DFT results

When NiC2N2Se2 (C2/m) is calculated with mBJ, the magnetic moment per atom is 0.29 μB/atom.
When LaAgO2 (R-3m) is calculated with r2SCAN, the average Bader volume of Ag is 27.8 Å³, the average Bader volume of La is 19.5 Å³ and the average Bader volume of O is 15.2 Å³.
When electrons in monoclinic Cu2SiS3 (Cc) is calculated with HSE06 + spin-orbit coupling, the absolute Seebeck coefficient S(T = 600 K) at doping level N = 1e+18 cm⁻³ is -548 μV/K, the absolute Seebeck coefficient S(T = 600 K) at doping level N = 1e+19 cm⁻³ is -360 μV/K, the absolute Seebeck coefficient S(T = 600 K) at doping level N = 1e+20 cm⁻³ is -221 μV/K and the absolute Seebeck coefficient S(T = 600 K) at doping level N = 1e+21 cm⁻³ is -121 μV/K.
When Co2PdTa4S12 (C2/m) is calculated with r2SCAN+rVV10, the density of states at the Fermi level is 0.030 per eV per atom.
We ran r2SCANh on SnNb(PO4)3 (R3c) and found that its theoretical Eg (direct) is 4.56 eV, its theoretical band gap including spin-orbit coupling is 4.52 eV, its density is 3.40 g/cm³ and its energy above the convex hull of competing phases is -8 meV atom⁻¹.
We ran r2SCAN+rVV10 on P(i) in MgCd3Te4 (P-43m) and found that its binding energy Eb of one inserted P atom is -2.50 eV, its effective volume of one added phosphorus atom is 28.7 Å³ and its ΔM_tot of the cell on adding one P atom is 1 Bohr magnetons.
When SrSc2Se4 (P2/m) is calculated with r2SCAN+rVV10, the me* along b is 0.34 mₑ, the effective electron mass m*e (∥ [101]) is 0.41 mₑ and the me* (5° from [10−1]) is 3.9 mₑ.
We ran r2SCAN on AgFe2SbTe4 (I-42m) (remark: not the ground state) and found that its magnetic moment per atom is 0.80 μB/atom.
When electron carriers in InAlF4 (C2/c) is calculated with HSE06 + spin-orbit coupling, the absolute Seebeck coefficient S(T = 900 K) at doping level N = 1e+18 cm⁻³ is -716 μV/K, the absolute Seebeck coefficient S(T = 900 K) at doping level N = 1e+19 cm⁻³ is -518 μV/K, the absolute Seebeck coefficient S(T = 900 K) at doping level N = 1e+20 cm⁻³ is -320 μV/K and the absolute Seebeck coefficient S(T = 900 K) at doping level N = 1e+21 cm⁻³ is -130 μV/K.
When Mn in Rh at 550 K is calculated with r2SCAN, the intergranular segregation free energy is -0.131 eV, the E_seg at the most stable site is -0.146 eV and the excess volume per solute atom is 0.008 Å³.
We ran r2SCAN on ScNi3Cu2 (P6/mmm) and found that its L* is 81, its CIE a* is 3, its b* is 9 and its chroma C* is 9.
We ran r2SCAN+U on AgZnCoF6 (Cc) and found that its formation enthalpy is -2.08 eV atom⁻¹.
When FrNaHgSe2 (Cmme) is calculated with r2SCAN+rVV10 shifted to the HSE06 gap, the direct absorption edge (α = 1 μm⁻¹) is 3.13 eV, the theoretical energy difference ΔE (absorption onset minus band gap) is 0.35 eV, the direct absorption edge (α = 10 μm⁻¹) is 3.57 eV, the direct absorption coefficient at 589 nm is 0.00 per μm and the ideal solar cell efficiency for a 0.5 μm thick absorber with direct absorption only is 3.2 %.
We ran r2SCAN+rVV10 on Rb3PuBr7 (Cm) and found that its V/N is 38.4 Å³ per atom.
We ran r2SCAN on Na2CeMnS4 (Imma) and found that its density of states effective mass for electrons is 33 mₑ, its NC (300 K) is 4.7e+21 per cm³, its ΔE to next CB (same spin) is 0.00 eV, its mh is 1.5 mₑ, its density-of-states mass md* for holes is 3.0 mₑ and its NV (300 K) is 1.3e+20 per cm³.
We ran r2SCAN on SrAg2Al2 (I4/mmm) and found that its average Bader volume of Sr is 19.7 Å³, its average Bader volume of Ag is 30.8 Å³ and its average Bader volume of Al is 14.6 Å³.
We ran r2SCAN on HfTiPd (P4/mmm) and found that its DOS at the Fermi level (SOC included) is 0.65 per eV per atom.
We ran r2SCAN on HfCuSi (Pnma) and found that its magnitude of the Cu quadrupole coupling constant is 8.72 MHz, its highest nuclear quadrupole resonance frequency of copper is 4.67 MHz, its electric field gradient (EFG) Vzz at silicon nuclei is 3.04 ×10²¹ V/m² and its Si quadrupolar asymmetry parameter ηQ is 0.18.
When NbPd6In (P4/mmm) is calculated with r2SCAN, the In 5p electron count per atom (filled states) is 1.9 and the In 5p-band center vs. EF (occupied states) is -4.05 eV.
We ran r2SCAN on MgZrAg2 (Fm-3m) and found that its V/N is 18.9 Å³ per atom.
We ran r2SCAN on Rh3PdGa4 (Pmmm) and found that its L* is 73, its CIE a* is 1, its b* is 2 and its chroma C* is 2.
When largely disordered AlCa on amorphous ZrO2 with 2 O/nm² between them is calculated with r2SCAN (remark: a learned potential made the glass), the work function of the separated electrode is 2.955 eV and the unrelaxed W_sep is 3.343 J/m².
When a Mn3Fe(011) slab (P1) (slab: large) is calculated with the study of adsorption in BEEF-vdW (on RPBE's structures), the BEEF-vdW ensemble uncertainty in the N adsorption energy is 0.25 eV.
When ErNiO2 (R-3m) is calculated with PBEsol (remark: not the ground state), the unit cell dimension a is 3.510 Å, the cell length c is 16.57 Å, the density is 7.269 g/cm³ and the mean NN distance is 1.893 Å.